First-principles data

Ag2GeBr4 in Fdd2 by r2SCAN+rVV10 -> enthalpy of formation -0.46 eV atom⁻¹
Hf3PtS4Te4 in P2/m by SevenNet-l3i5 (machine-learned potential) (remark: doubtful: it includes the strain energy of another functional's geometry) -> enthalpy of formation -0.87 eV atom⁻¹
Cs3RbPd2H8 in P-4 by r2SCAN -> enthalpy of formation -0.35 eV atom⁻¹
SrVSiO5 in C2/c by r2SCAN+U -> enthalpy of formation -3.04 eV atom⁻¹
Hf2Pd3Ag intermetallic in P4mm by rev-vdW-DF2 (remark: doubtful: it includes the strain energy of another functional's geometry) -> enthalpy of formation -0.72 eV atom⁻¹
WMo3S8 in P-6m2 by LDA -> enthalpy of formation -1.14 eV atom⁻¹
MgHgGe2P4 in I-4 by PET-MAD-S 1.6+D3(BJ) (machine-learned potential) -> enthalpy of formation -0.20 eV atom⁻¹
Ir3Co in I4/mmm by HSE06 (remark: doubtful) -> enthalpy of formation -0.07 eV atom⁻¹
AgMnI4 (silver manganese iodide) in I-4 by r2SCAN+U+rVV10 -> enthalpy of formation -0.41 eV atom⁻¹
KCoMoCl6 (potassium cobalt molybdenum chloride) in C2 by r2SCAN+U+rVV10 -> enthalpy of formation -1.44 eV atom⁻¹
Li4Pb3O8 (lithium lead oxide) in R-3m by r2SCAN -> enthalpy of formation -1.41 eV atom⁻¹
Nd10OSe14 in I4_1/acd by optB86b-vdW -> enthalpy of formation -2.07 eV atom⁻¹